DFT results

Calculations on CuSY₃ (space group No. 62) with DFT-r2SCAN yield an energy above the convex hull of 59 meV atom⁻¹, an E_coh of 4.81 eV per atom, a density of states at the Fermi energy of 0.45 per eV per atom, a bare Sommerfeld coefficient of 5.30 mJ/(mol K²) and a ρ of 4.93 g cm⁻³. With DFT-r2SCAN, we obtain for Er₃Ga₉Pt₂ (space group No. 71) (remark: 4f levels left out) an energy above the convex hull of 21 meV atom⁻¹, a density of states at the Fermi energy of 0.27 per eV per atom, a bare Sommerfeld coefficient of 8.8 mJ/(mol K²), a ρ of 10.05 g cm⁻³ and a heat of formation with spin-orbit effects included of -0.738 eV per atom. Calculations on Ba₂Rh₁₂Si₇ (space group No. 174) with DFT-r2SCAN yield an energy above the convex hull of 38 meV atom⁻¹, an E_coh of 5.65 eV per atom, a density of states at the Fermi energy of 0.51 per eV per atom, a bare Sommerfeld coefficient of 25.4 mJ/(mol K²) and a ρ of 8.68 g cm⁻³. Calculations on IrLa₃Mg₃Pt₂ (space group No. 189) with DFT-r2SCAN yield an energy above the convex hull of 9 meV atom⁻¹, an E_coh of 4.78 eV per atom, a density of states at the Fermi energy of 0.65 per eV per atom, a bare Sommerfeld coefficient of 13.86 mJ/(mol K²), a ρ of 8.50 g cm⁻³ and a heat of formation with spin-orbit effects included of -0.829 eV per atom. Calculations on CuFeRh₂ (space group No. 123) with DFT-r2SCAN yield an energy above the convex hull of 44 meV atom⁻¹, an E_coh of 4.95 eV per atom, a density of states at the Fermi energy of 0.73 per eV per atom, a bare Sommerfeld coefficient of 6.92 mJ/(mol K²) and a ρ of 10.35 g cm⁻³. Calculations on VRuB (space group P-62m) with DFT-r2SCAN yield an energy above the convex hull of 94 meV atom⁻¹, an E_coh of 6.24 eV per atom, a density of states at the Fermi energy of 0.46 per eV per atom, a bare Sommerfeld coefficient of 3.24 mJ/(mol K²) and a ρ of 8.39 g cm⁻³. With DFT-r2SCAN, we obtain for Al₄CaRuSi₂ (space group No. 123) an energy above the convex hull of 59 meV atom⁻¹, an E_coh of 4.46 eV per atom, a density of states at the Fermi energy of 0.25 per eV per atom, a bare Sommerfeld coefficient of 4.80 mJ/(mol K²) and a ρ of 3.56 g cm⁻³. With DFT-r2SCAN, we obtain for C₄NSc₈ (space group No. 166) an energy above the convex hull of 36 meV atom⁻¹, an E_coh of 6.00 eV per atom, a density of states at the Fermi energy of 0.21 per eV per atom, a bare Sommerfeld coefficient of 6.4 mJ/(mol K²) and a ρ of 3.40 g cm⁻³. With DFT-r2SCAN, we obtain for Co₂MgSi (space group No. 123) an energy above the convex hull of 60 meV atom⁻¹, an E_coh of 4.17 eV per atom, a density of states at the Fermi energy of 0.23 per eV per atom, a bare Sommerfeld coefficient of 2.12 mJ/(mol K²) and a ρ of 6.01 g cm⁻³. With DFT-r2SCAN, we obtain for Cu₄La₃Zn₄ (space group No. 71) an energy above the convex hull of 43 meV atom⁻¹, an E_coh of 3.27 eV per atom, a density of states at the Fermi energy of 0.64 per eV per atom, a bare Sommerfeld coefficient of 16.7 mJ/(mol K²) and a ρ of 7.21 g cm⁻³. With DFT-r2SCAN, we obtain for MnPPd₄Pt (space group No. 123) an energy above the convex hull of 0.0 meV atom⁻¹, an E_coh of 4.64 eV per atom, a density of states at the Fermi energy of 0.26 per eV per atom, a bare Sommerfeld coefficient of 4.34 mJ/(mol K²), a ρ of 11.22 g cm⁻³ and a heat of formation with spin-orbit effects included of -0.529 eV per atom. With DFT-r2SCAN, we obtain for La3YAu4 (space group P4/mmm) an energy above the convex hull of 63 meV atom⁻¹, an E_coh of 4.55 eV per atom, a density of states at the Fermi energy of 0.74 per eV per atom, a bare Sommerfeld coefficient of 14.00 mJ/(mol K²), a ρ of 10.4 g cm⁻³ and a heat of formation with spin-orbit effects included of -0.872 eV per atom. Calculations on Na17Ba14CaN6 (space group P-1) with DFT-r2SCAN yield an energy above the convex hull of 0.0 meV atom⁻¹, an E_coh of 2.38 eV per atom, a density of states at the Fermi energy of 0.40 per eV per atom, a bare Sommerfeld coefficient of 36.1 mJ/(mol K²) and a ρ of 2.58 g cm⁻³. With DFT-r2SCAN, we obtain for ScPd8In2 (space group C2/m) an energy above the convex hull of 61 meV atom⁻¹, an E_coh of 4.38 eV per atom, a density of states at the Fermi energy of 0.43 per eV per atom, a bare Sommerfeld coefficient of 11.1 mJ/(mol K²) and a ρ of 10.55 g cm⁻³. With DFT-r2SCAN, we obtain for Ca2Pd5Zn4 (space group Fmmm) an energy above the convex hull of 65 meV atom⁻¹, an E_coh of 3.36 eV per atom, a density of states at the Fermi energy of 0.36 per eV per atom, a bare Sommerfeld coefficient of 9.5 mJ/(mol K²) and a ρ of 7.09 g cm⁻³. With DFT-r2SCAN, we obtain for BCoV (space group No. 189) an energy above the convex hull of 66 meV atom⁻¹, an E_coh of 5.74 eV per atom, a density of states at the Fermi energy of 0.37 per eV per atom, a bare Sommerfeld coefficient of 2.58 mJ/(mol K²) and a ρ of 7.07 g cm⁻³. With DFT-r2SCAN, we obtain for AlCo₂YZr (space group No. 44) an energy above the convex hull of 121 meV atom⁻¹, an E_coh of 4.86 eV per atom, a density of states at the Fermi energy of 0.58 per eV per atom, a bare Sommerfeld coefficient of 6.80 mJ/(mol K²) and a ρ of 6.21 g cm⁻³. With DFT-r2SCAN, we obtain for B₆Dy₂Ru (space group No. 55) an energy above the convex hull of 0.0 meV atom⁻¹, a density of states at the Fermi energy of 0.08 per eV per atom, a bare Sommerfeld coefficient of 1.80 mJ/(mol K²) and a ρ of 8.50 g cm⁻³. Calculations on Ba₆InMg₅ (space group No. 71) with DFT-r2SCAN yield an energy above the convex hull of 40 meV atom⁻¹, an E_coh of 2.07 eV per atom, a density of states at the Fermi energy of 0.77 per eV per atom, a bare Sommerfeld coefficient of 21.8 mJ/(mol K²) and a ρ of 3.56 g cm⁻³. With DFT-r2SCAN, we obtain for YMgCuAu (space group F-43m) an energy above the convex hull of 74 meV atom⁻¹, an E_coh of 3.78 eV per atom, a density of states at the Fermi energy of 0.55 per eV per atom, a bare Sommerfeld coefficient of 5.20 mJ/(mol K²), a ρ of 8.00 g cm⁻³ and a heat of formation with spin-orbit effects included of -0.509 eV per atom. With DFT-r2SCAN, we obtain for ordered MnCoNiIn₀.₅Ga₀.₅ (space group No. 115) an energy above the convex hull of 41 meV atom⁻¹, an E_coh of 4.06 eV per atom, a density of states at the Fermi energy of 0.29 per eV per atom, a bare Sommerfeld coefficient of 2.72 mJ/(mol K²) and a ρ of 8.66 g cm⁻³. Calculations on Co₃CuPt₁₂ (space group No. 123) with DFT-r2SCAN yield an energy above the convex hull of 0.0 meV atom⁻¹, an E_coh of 5.53 eV per atom, a density of states at the Fermi energy of 0.85 per eV per atom, a bare Sommerfeld coefficient of 32.0 mJ/(mol K²), a ρ of 18.51 g cm⁻³ and a heat of formation with spin-orbit effects included of -0.121 eV per atom. Calculations on AuBa₂Ga₃In₄ (space group No. 115) with DFT-r2SCAN yield an energy above the convex hull of 45 meV atom⁻¹, an E_coh of 3.08 eV per atom, a density of states at the Fermi energy of 0.36 per eV per atom, a bare Sommerfeld coefficient of 8.4 mJ/(mol K²), a ρ of 7.21 g cm⁻³ and a heat of formation with spin-orbit effects included of -0.524 eV per atom. Calculations on Ti2FeNiRh2Al2 (space group P-4m2) with DFT-r2SCAN yield an energy above the convex hull of 13 meV atom⁻¹, an E_coh of 5.37 eV per atom, a density of states at the Fermi energy of 0.47 per eV per atom, a bare Sommerfeld coefficient of 8.88 mJ/(mol K²) and a ρ of 7.35 g cm⁻³.